We ran DFT-r2SCAN on SrMg12 (I4/mmm, #139) and found that its electron–phonon mass-enhancement parameter λ is 0.22, its percentage of the electron-phonon coupling constant λ from the three lowest branches is 12 %, its superconducting critical temperature T_c is 0.00 K, its superconducting critical temperature T_c (anisotropic calculation) is 0.00 K, its γ (with electron-phonon mass enhancement) is 14 mJ/(K² mol of formula units) and its density of states at the Fermi level for both spins is 0.37 per eV per atom.
When Ge5Te6 (R-3m, #166) is calculated with PBEsol with spin–orbit coupling, the electron–phonon mass-enhancement parameter λ is 0.66, the percentage of the electron-phonon coupling constant λ from the three lowest branches is 23 %, the superconducting critical temperature T_c is 2.0 K, the superconducting critical temperature T_c (anisotropic calculation) is 2.2 K, the Tc (McMillan) is 2.2 K and the Tc (Allen-Dynes) is 2.3 K.